First-principles data

## Sc2GaAlO6 (P-6m2)
PBEsol results
cell volume: 106.4 Å³
number of formula units Z: 1

## Al4P3As (R3m)
PBEsol results
cell volume (hexagonal axes): 1011 Å³
number of atoms in the cell: 48